La3Zn2Al (P4/mmm)
functional: DFT-PBEsol
lowest optical phonon at the zone centre (negative if imaginary): 66.41 cm⁻¹

HfGe2 (Fddd)
functional: DFT-r2SCAN
unscreened plasma energy of free electrons: 5.97 eV
least unscreened plasma energy over polarisations: 5.73 eV
lowest plasmon: 18.38 eV
sunlight absorbed by an opaque piece: 39 %
daylight through a 10 nm film: 19 %
width of hyperbolic range: 0.00 eV

PdIrMg<sub>2</sub> (#225)
functional: DFT-r2SCAN
colour CIELAB (L*): 84
colour CIELAB (a*): 2
colour CIELAB (b*): 3
colour CIELAB (C*): 3

KRbO (#216)
functional: HSE06+BSE
binding energy of the lowest direct exciton: 0.702 eV
energy of the lowest bright exciton: 2.772 eV
refractive index at 589 nm with excitons: 2.136

InGeSe<sub>3</sub> (#162)
functional: r2SCAN+rVV10 shifted to the HSE06 gap
refractive index at 589 nm (across c): 3.54
refractive index at 589 nm (along c): 3.08

La2Pd2Au3 (C2/m), -0.75% biaxial strain in the (010) plane
functional: DFT-PBEsol
density of states within about 0.2 eV of the Fermi level: 0.436 states/eV per atom
energy relative to the unstrained cell: 0.813 meV/atom
mean in-plane stress, positive in tension: -0.802 GPa

GdB12H12 (Cc)
functional: DFT-r2SCAN
calculated band gap: 0.00 eV

CaTiO3 (R3c)
functional: G0W0+BSE
binding energy of the lowest direct exciton: 0.637 eV
energy of the lowest bright exciton: 4.496 eV
refractive index at 589 nm with excitons: 2.277
expt.: CaTiO3 (perovskite, orthorhombic, Pnma): refractive index 2.4 (at 589 nm, mean index)